First-principles data

formula & symmetry & case & functional & remark & cleaving energy [J m-2] \\
\hline
Pb₃SnO₄ & Pmm2, #25 & ultrathin sheet, number of layers: 2 & rev-vdW-DF2 & - & 0.37 \\
HfPtSe₃Te & Pm, #6 & ultrathin sheet, number of layers: 2 & PBE+D3(BJ) & - & 0.51 \\
GaGeTe & R-3m & sheet, 1 layer & PBE+D3(BJ) & - & 0.33 \\
PbSiCS & R3m, #160 & ultrathin sheet, number of layers: 2 & PBE+D3(BJ) & - & 0.24 \\
2H-NbS₂ & - & ultrathin sheet, layer count 1 & r2SCAN+D3(BJ) & - & 0.43 \\
ordered Hf₀.₇₅Zr₀.₂₅Se₂ & P3̄m1, #164 & ultrathin sheet, layer count 1 & MACE-MPA-0+D3(BJ) (machine-learned potential) & - & 0.43 \\
NbOI₂ & C2, #5 & ultrathin sheet, number of layers: 3 & r2SCAN+rVV10 & - & 0.27 \\
PbBr2 & P63mc & sheet, 3 layers & rVV10 & - & 0.24 \\
delta-GaSe & P6₃mc, #186 & ultrathin sheet, number of layers: 2 & rev-vdW-DF2 & - & 0.25 \\
Bi₂Sb₄Se₃Te₆ & C2/m, #12 & ultrathin sheet, layer count 1 & PET-OMat-S+D3(BJ) (machine-learned potential) & - & 0.38 \\
HfSnSe₂Te₂ & P2/m, #10 & ultrathin sheet, layer count 1 & rVV10 & - & 0.35 \\
HfZrSe₃Te & Pm, #6 & ultrathin sheet, number of layers: 3 & PBE+D3(BJ) & - & 0.46 \\
P-Cu₂WS₄ & - & ultrathin sheet, number of layers: 3 & r2SCAN+D3(BJ) & - & 0.35 \\
BN & Fmm2, #42 & ultrathin sheet, number of layers: 5 & non-SCC DFTB+LJ (tight binding) & doubtful: it includes the strain energy of another functional's geometry & 0.64 \\
CdCl₂ & R3̄m, #166 & ultrathin sheet, layer count 1 & DFT (LDA) & - & 0.17 \\
β-GaS & P6₃/mmc, #194 & ultrathin sheet, layer count 1 & PBE+D3(BJ) & - & 0.28 \\
kawazulite (Bi₂SeTe₂) & - & ultrathin sheet, number of layers: 2 & r2SCAN+D3(BJ) & - & 0.31 \\
HfZrS₂Se₂ & Cm, #8 & ultrathin sheet, number of layers: 2 & PBE+D3(BJ) & - & 0.43 \\
PbSn3O4 & Pmm2 & sheet, 2 layers & PET-OMAD-S+D3(BJ) (machine-learned potential) & - & 0.88 \\
ordered InSe₀.₅S₀.₅ & P3m1, #156 & ultrathin sheet, number of layers: 2 & PBE+D3(BJ) & - & 0.31 \\
BiSc3SeTe5 & Cm & sheet, 1 layer & PET-OMAD-S+D3(BJ) (machine-learned potential) & - & 0.77 \\
HfSSe & C2/m, #12 & ultrathin sheet, number of layers: 3 & r2SCAN+D3(BJ) & - & 0.34 \\
1T-Sc2CCl2 & P-3m1 & sheet, 1 layer & rVV10 & - & 0.31 \\
2H-TaS₂ & - & ultrathin sheet, number of layers: 3 & PBE+D3(BJ) & - & 0.55 \\